DFT results

When CsCeCo2Cl8 (#148) is calculated with r²SCAN+U+rVV10, the nearest neighbours (Co–Cl) is 2.20 Å, the nearest neighbours (Ce–Cl) is 2.77 Å and the nearest neighbours (Cs–Cl) is 3.68 Å. We ran r²SCAN on Sc3Se3S (#214) and found that its nearest neighbours (Sc–Se) is 2.67 Å and its nearest neighbours (Sc–S) is 2.69 Å. When LaPt2Ag2 (I4/mmm) is calculated with r²SCAN, the nearest neighbours (Pt–Pt) is 2.62 Å, the nearest neighbours (Pt–Ag) is 2.79 Å and the nearest neighbours (La–Pt) is 3.12 Å. When CaB2S3O13 (#11) is calculated with r²SCAN, the nearest neighbours (B–O) is 1.41 Å, the nearest neighbours (S–O) is 1.43 Å and the nearest neighbours (Ca–O) is 2.38 Å. When LiRa2AmO6 (Fm-3m) is calculated with r²SCAN, the nearest neighbours (Am–O) is 2.01 Å, the nearest neighbours (Li–O) is 2.24 Å and the nearest neighbours (Ra–O) is 3.01 Å. We ran r²SCAN on K3NpF8 (#139) and found that its nearest neighbours (Np–F) is 2.19 Å and its nearest neighbours (K–F) is 2.68 Å. When Ba3MgRuIrO9 (#164) is calculated with r²SCAN, the nearest neighbours (Ru–O) is 1.90 Å, the nearest neighbours (Ir–O) is 1.93 Å, the nearest neighbours (Mg–O) is 2.07 Å and the nearest neighbours (Ba–O) is 2.89 Å. We ran r²SCAN on Ba4LaSn3O12 (#229) and found that its nearest neighbours (Sn–O) is 1.97 Å, its nearest neighbours (La–O) is 2.30 Å and its nearest neighbours (Ba–O) is 3.02 Å.